Computed values

crystal & symmetry & case & theory & remark & result \\
\hline
rhombohedral CeZrV$_{2}$O$_{6}$ & R3 & - & r2SCAN+U & - & n(Ce 5d) per atom summed over filled states 1.2; mean energy of the filled cerium 5d states measured from the valence band edge -5.45 eV; n(Ce 4f) per atom summed over filled states 1.2; mean energy of the filled cerium 4f states measured from the valence band edge -0.40 eV; n(Zr 4d) per atom summed over filled states 1.8; mean energy of the filled zirconium 4d states measured from the valence band edge -5.83 eV \\
monoclinic Th$_{2}$OsInPb & P2$_{1}$/m & - & r²SCAN & - & mean Th Bader volume 25.5 Å³; mean Os Bader volume 30.1 Å³; mean In Bader volume 24.4 Å³; mean Pb Bader volume 33.0 Å³ \\
orthorhombic Sr$_{2}$MgZn$_{2}$ & Immm & - & r²SCAN & - & n(Zn 3d) per atom summed over filled states 10; centre of gravity of the occupied Zn 3d states with respect to the Fermi energy -7.32 eV \\
hexagonal KLiBeF$_{4}$ & P6$_{3}$ & - & r²SCAN & - & average volume per atom 13.4 A^3/atom \\
orthorhombic Y$_{2}$ZnAs & Amm2 & - & r²SCAN & metallic, and in good metals electrons carry most of the heat & bulk modulus divided by modulus of rigidity 1.52; longitudinal speed of sound 5.04 km/s; transverse elastic wave velocity v$_{t}$ 2.99 km/s; Debye-averaged speed of sound 3.31 km/s; Debye temperature θ$_{D}$ 347 K; amorphous limit of the lattice thermal conductivity 0.76 W m⁻¹ K⁻¹ \\
monoclinic Ba$_{2}$AgWO$_{6}$ & C2/m & - & r²SCAN & - & energy above the convex hull 42 meV atom⁻¹; cohesive energy (E$_{coh}$) 5.55 eV/atom; density 7.52 g/cm³; spin-orbit-corrected formation energy per atom -2.354 eV/atom \\
monoclinic Na$_{2}$NiOsO$_{6}$ & P2$_{1}$/c & - & HSE & - & calculated minimum direct band gap 2.05 eV; calculated E$_{g}$ (with SOC) 1.87 eV \\
monoclinic Tl$_{2}$Cr$_{2}$VSe$_{6}$ & C2/m & - & r²SCAN & - & density of states at the Fermi energy 0.29 per eV per atom \\
monoclinic Sc$_{2}$IBr$_{3}$ & C2/m & - & r2SCAN+rVV10 & - & valence band DOS mass 3.4 m_0; valence-band effective DOS at room temperature 1.6e+20 cm⁻³; separation of the two highest valence bands in the VBM spin channel 0.09 eV \\
BaSrZrSnO6 & F-43m & - & r²SCAN & has imaginary modes & electronic dielectric constant 4.12; refractive index 2.03; birefringence Δn 0.000; reflectance R (hν < E$_{g}$) 0.115; α$_{el}$ 17.2 Å³ per formula unit; highest polar longitudinal optical phonon frequency 741 1/cm \\
rhodonite (MnSiO3) & P-1 & - & r2SCAN+U & - & percent a-axis strain at 1% volumetric strain 0.36; relative change in lattice constant b (%) for a volume expansion of 1% 0.31; percentage change in lattice constant c for a volume change of 1% 0.39 \\
rhombohedral Mg$_{4}$Ta$_{3}$NbN$_{8}$ & R$\bar{3}$m & - & r²SCAN & - & magnitude of e²qQ/h at the Nb site 21.2 MHz; position of the highest-frequency peak in the niobium NQR spectrum 3.53 MHz \\
monoclinic Sn$_{3}$Te$_{2}$S & C2/c & 119Sn Mössbauer spectrum & r2SCAN+rVV10 & - & average isomer shift relative to CaSnO$_{3}$ or SnO$_{2}$ 3.55 mm/s \\
Y3Pd2Ga3Ge & P-62m & - & r²SCAN & - & partial DOS of Y 4d states at E$_{F}$ per eV and Y atom 0.38; partial DOS of Pd 4d states at E$_{F}$ per eV and Pd atom 0.094; partial DOS of Ga 4s states at E$_{F}$ per eV and Ga atom 0.046; partial DOS of Ga 4p states at E$_{F}$ per eV and Ga atom 0.28; partial DOS of Ge 4s states at E$_{F}$ per eV and Ge atom 0.050; partial DOS of Ge 4p states at E$_{F}$ per eV and Ge atom 0.053 \\
tetragonal Y$_{2}$Ir$_{3}$AuSi$_{4}$ & P$\bar{4}$m2 & - & r²SCAN & - & EFG tensor eigenvalue V$_{zz}$ for Y 4.61 ×10²¹ V/m²; EFG asymmetry (Y) 0.35 \\
monoclinic NaAc$_{2}$InTe$_{4}$ & P2/m & - & r2SCAN+rVV10 & - & n(In 5s) per atom summed over filled states 1.9; mean energy of the filled indium 5s states measured from the valence band edge -3.31 eV; n(In 5p) per atom summed over filled states 1.1; n(Ac 6d) per atom summed over filled states 1.9; n(Ac 5f) per atom summed over filled states 0.4; mean energy of the filled actinium 5f states measured from the valence band edge -3.23 eV \\